LDA gives Ga2AlB2Sb5 in Cm a unit-cell volume (20 atoms) of 467.0 Å³. GGA-PBE predicts that ReP3 in Pnma has a unit-cell volume of 251.0 Å³, a number of atoms in the cell of 16 and a volume per atom of 15.69 Å³. GGA-PBEsol predicts that BaSrAsBr in R3m, no. 160 has a unit-cell volume (hexagonal axes, 12 atoms) of 413.9 Å³ and a volume per atom of 34.49 Å³. r2SCAN+rVV10 predicts that CdMnSi in P4/nmm, no. 129 has a unit-cell volume of 95.10 Å³, a number of atoms in the cell of 6 and a volume per atom of 15.85 Å³. r²SCAN gives PuAl4 in I4/mmm, no. 139 a unit-cell volume (10 atoms) of 198.3 Å³. r²SCAN gives Sc4TiNi5 in P4/mmm, no. 123 a unit-cell volume (Z = 1) of 151.5 Å³. MS-PBEl gives In3AuSb4 in I-42m, no. 121 a unit-cell volume of 539.4 Å³ and a number of atoms in the cell of 16. GGA-PBEsol predicts that CaMgV4O10 in Amm2, no. 38 has a unit-cell volume of 425.9 Å³ and a number of atoms in the cell of 32.